Simulation summary

We ran r2SCAN on SnCu₂Y₂ (Immm) and found that its Im ε_inter at ħω = 3 eV is 8.6 and its Im ε_inter at ħω = 5 eV is 7.2.
When TaTi₂O₆ (C2/m) is calculated with r2SCAN+U, the B_0 is 246 GPa.
When the (100) face of sodium aurate (Cmcm) (9.0-Å-thick slab) is calculated with HSE06, the theoretical minimum direct band gap is 3.019 eV.
When UAcLiO₅ (C2/c) is calculated with HSE06, the theoretical band gap is 3.77 eV.
When a Cr atom occupying an Y lattice site in YSeO₃F (P2₁/m) is calculated with r2SCAN with HSE06 band edges, the (+2/+1) double donor level above the valence band is 0.40 eV, the (+2/+1) double donor level below the conduction band is 5.10 eV, the (+1/0) donor level above the valence band is 0.56 eV, the (+1/0) donor level below the conduction band is 4.94 eV, the (0/-1) acceptor level above the valence band is 3.84 eV and the (0/-1) acceptor level below the conduction band is 1.66 eV.
When the (20-1) face of monoclinic germanium monophosphide (P-terminated, with 2 P beneath, from the bulk band edges) is calculated with r2SCAN+rVV10, the VBM depth below vacuum is 4.95 eV.
We ran r2SCAN with HSE06 band edges on a Ba atom occupying a Rb lattice site in Ag₃RbS₂ (C2/m) and found that its (+1/0) donor level above the valence band is 1.12 eV and its (+1/0) donor level below the conduction band is 0.02 eV.
When rock-salt BaO (Fm-3m) (+2.4% uniaxial strain along [001], other dimensions held) is calculated with DSH, the theoretical band gap is 4.64 eV. In the lab, unstrained BaO (Fm-3m) shows a band gap of 4.2 eV (single crystal).
We ran r2SCAN on PuBi₂AgO₈ (C2/m) and found that its orbital-resolved DOS at E_F for Ag 4d (eV⁻¹ per Ag atom) is 0.11, its orbital-resolved DOS at E_F for Bi 6s (eV⁻¹ per Bi atom) is 0.050, its orbital-resolved DOS at E_F for Bi 6p (eV⁻¹ per Bi atom) is 0.018, its orbital-resolved DOS at E_F for Pu 6d (eV⁻¹ per Pu atom) is 0.007, its orbital-resolved DOS at E_F for Pu 5f (eV⁻¹ per Pu atom) is 0.056 and its orbital-resolved DOS at E_F for O 2p (eV⁻¹ per O atom) is 0.057.
We ran r2SCAN on SnAu₄Pd (C2/m) and found that its V_zz at the Pd nucleus is 5.70 ×10²¹ V/m², its EFG asymmetry parameter η at the Pd site is 0.24, its magnitude of C_Q(Pd) is 91.0 MHz, its highest Pd NQR frequency is 27.0 MHz, its V_zz at the Sn nucleus is -11.7 ×10²¹ V/m² and its EFG asymmetry parameter η at the Sn site is 0.41.
We ran r2SCAN on LaRhGe2 (Cmcm) and found that its heat of formation is -0.94 eV per atom.
When Hf on Si's site next to a vacancy of Si in beta-Si3N4 (P63/m) is calculated with HSE06 (remark: Hf_Si–v_Si(0) can rearrange into a lower defect; the host may rearrange around Hf_Si–v_Si(0); Hf_Si–v_Si can rearrange into a lower defect; v_Si can rearrange into a lower defect), the association energy for (Hf_Si-V_Si)⁰ from Hf_Si⁰ + V_Si⁰ (isolated defects minus complex) is 1.82 eV.